First-principles data

| Crystal | Space group | Functional | Result |
|---|---|---|---|
| fluorite-type radium fluoride | - | r2SCAN+U | volume of the conventional unit cell 261.1 Å³; number of atoms in the cell 12 |
| NaVGe₃O₈ | P-1 | PBE+U | cell volume (Z = 2) 388.7 Å³ |
| Pb₄HgS₅ (lead mercury sulfide) | I4 | PET-OMAD-S (machine-learned potential) | unit cell volume (Z = 2) 493.4 Å³ |
| Cs₂Ni₃InF₁₂ (cesium nickel indium fluoride) | R-3m | r2SCAN+U | unit-cell volume (hexagonal axes) 842.9 Å³; number of formula units Z 3 |
| Hg2GeTe4 | I-42m | DFT (PBE) | unit cell volume 504.0 Å³; number of atoms in the cell 14 |
| In5Np2Cl12 | C2/m | r2SCAN+U | volume of the conventional unit cell (Z = 2) 1108 Å³ |
| Na2MgCl4 | Pbam | r2SCAN+rVV10 | unit cell volume (Z = 2) 303.9 Å³ |
| Al₄SbAs₃ | P3m1 | RPBE+D3 | volume of the unit cell 198.0 Å³; number of formula units Z 1 |